Computed values

1. BeAlBO4 [I212121]: DFT-HSE06 calculated bandgap 7.91 eV
2. Li4AuN [R-3m, rhombohedral]: r2SCAN+rVV10 calculated bandgap 0.00 eV
3. Hg2As3Br [C2/c, monoclinic], start: r²SCAN: GW (G0W0@r2SCAN) calculated bandgap 1.57 eV
4. Rb2O2 [Immm, orthorhombic]: GW (G0W0@HSE06) calculated bandgap 5.10 eV
5. BeTe [F-43m]: DFT-HSE06 calculated bandgap 2.67 eV [expt.: band gap 2.8 eV (zinc blende, 300 K, indirect, optical reflection)]
6. K2TaNbO6 [P4mm, tetragonal], uniaxially strained by -0.75% along [100]: HSE06@PBE calculated bandgap 3.49 eV [expt.: unstrained KTa0.5Nb0.5O3 (alloy): band gap 3.6 eV]
7. Na2H4Te2O7 [P-1, triclinic]: G0W0 with spin-orbit coupling calculated bandgap 6.18 eV
8. Cs2SiF6 [Fm-3m, cubic], start: r²SCAN: GW (G0W0@r2SCAN) calculated bandgap 11.97 eV
9. PdNiAu2Sn4 [P-3m1, trigonal], +1.2% (0001) biaxial strain: DFT-PBEsol calculated bandgap 0.00 eV
10. Mg5SeS4 [I-4, tetragonal]: r2SCANh calculated bandgap 4.50 eV
11. t-ZrO2, uniaxially strained by +1% along [110]: DFT-PBEsol calculated bandgap 3.89 eV [expt.: unstrained ZrO2 (tetragonal, P42/nmc): band gap 5.8 eV]
12. NaHf2N3 [Cmc21]: DFT-HSE06 calculated bandgap 3.63 eV